Simulation summary

CoGaGe (P4/nmm), -2.4% biaxial strain in the (001) plane by DFT-PBEsol → average volume per atom 13.5 Å³ per atom
AlAs (Pa-3), on the lattice of GaAs by GFN1-xTB (tight binding) → frequency of the lowest Γ-point optical mode (negative values denote imaginary frequencies) 60.32 cm-1
Na4Y3NpSe8 (R-3m) by r2SCAN+rVV10 → formation energy from the elements -1.93 eV atom⁻¹
C13H18BrNO2 (P-1) by r2SCAN+rVV10 → effective mass of holes at an angle of 10° to [1−11] 8.3 m_0, effective mass of holes at 27° to the a-axis 19 m_0, hole effective mass at 15° from the normal to the ac plane 30 m_0
ScTiNb (P4/nmm) by DFT-r2SCAN → DOS at E_F 0.87 per eV per atom
ZrW2CrN2 (P4mm) by OFR2 → formation energy from the elements -0.70 eV atom⁻¹
SrZnTeO5 (C2/c) by DFT-PBEsol → frequency of the lowest Γ-point optical mode (negative values denote imaginary frequencies) 47.74 cm-1
Lu on amorphous Al2O3 by DFT-r2SCAN (remark: a learned potential made the glass) → vacuum work function of the separated metal slab 3.01 eV, W_sep (unrelaxed) 5.00 J/m^2
CI3F (Pnma), at 4.5 GPa by PBEsol+D3(BJ) → hole eff. mass (directional harmonic avg.) 0.859 m_0
BaIr4In2Sn4 (I-42m) by DFT-r2SCAN → ratio of bulk to shear moduli (K/G) 1.70, v_l 4.46 km s⁻¹, sound velocity v_T (shear mode) 2.56 km s⁻¹, average sound speed v_avg 2.84 km s⁻¹, θ_D 301 K, minimal lattice thermal conductivity (k_min) 0.67 W m⁻¹ K⁻¹
ScSe2 (P-1) by DFT-HSE06 → computed direct gap E_g^dir 2.31 eV, bandgap calculated with spin–orbit coupling (SOC) 1.61 eV
Cd2ZnSe2S (Cmc21) by r2SCAN+rVV10 → formation energy from the elements -0.79 eV atom⁻¹
ScHfRuCu (P4mm) by DFT-r2SCAN → average volume per atom 16.9 Å³ per atom
molybdenite (molybdenum disulfide) (P63/mmc), electron carriers by HSE06 + spin-orbit coupling → maximum power factor per unit relaxation time (PF/τ) at room temperature 32 ×10¹⁰ W/(m K² s), maximum power factor per unit relaxation time (PF/τ) at 600 K 74 ×10¹⁰ W/(m K² s), maximum power factor per unit relaxation time (PF/τ) at 900 K 110 ×10¹⁰ W/(m K² s)
BaCdSb2 (I4/mmm) by r2SCAN+rVV10 → reflectance at 450 nm 43 %, reflectance at 550 nm 33 %, reflectance at 633 nm 28 %, reflectance at 650 nm 27 %
C18H14BrN3O2S (P-1) by r2SCAN+rVV10 → computed bandgap energy 2.48 eV